| crystal | space group | system | theory | result |
|---|---|---|---|---|
| Cu2O | I41/amd | at 300 K | r2SCAN meta-GGA | third-order force as a percentage of the second-order force for classical thermal displacements 23; % of heat-carrying phonon scattering from 4ph processes 26; coherence contribution to lattice thermal conductivity in percent 13 |
| PdAuAgIn | I-4m2, No. 119 | -3.6% (100) biaxial strain, out-of-plane dimension fixed | r2SCAN meta-GGA | lowest zone-centre optic mode frequency (negative when imaginary) 111.0 cm-1 |